DFT results

Compound	Space group	Theory	Remark	Result
As2Sb2S3Te3	Cm	PBEsol	-	conventional cell volume (20 atoms) 520.1 Å³; volume per atom 26.00 Å³
Cu₃Mo	#221	PET-OMat-S (machine-learned potential)	not the ground state	conventional cell volume 52.65 Å³; number of atoms in the cell 4
Li₂MgS₂	#115	HSE06	-	conventional cell volume (5 atoms) 90.65 Å³; volume per atom 18.13 Å³
As₂LaRhRu	#119	r²SCAN	-	conventional cell volume 193.1 Å³; number of atoms in the cell 10
C₅Ta₃Ti₂	#12	PBE	-	conventional cell volume (20 atoms) 216.9 Å³
Au₄Bi₃Ga₃	#156	PBEsol	-	conventional cell volume 229.7 Å³; number of formula units Z 1
CMgNb₂	#160	r²SCAN	-	conventional cell volume (hexagonal axes) 192.4 Å³; number of atoms in the cell 12; volume per atom 16.04 Å³
Ba₄NiO₁₂Tc₂	#166	r²SCAN+U	-	conventional cell volume (hexagonal axes) 772.9 Å³; number of formula units Z 3
AsCoIPt	#156	SevenNet-0 (machine-learned potential)	-	conventional cell volume 78.52 Å³; number of formula units Z 1
BaGa₂S₂Te₂	#66	PBEsol	-	conventional cell volume (28 atoms) 845.4 Å³; volume per atom 30.19 Å³
AsCa₃Sb	#221	PBEsol	-	conventional cell volume 159.6 Å³; number of formula units Z 1
BiCd₂Cs₂P	#99	TM	-	conventional cell volume 196.3 Å³; number of formula units Z 1; volume per atom 32.72 Å³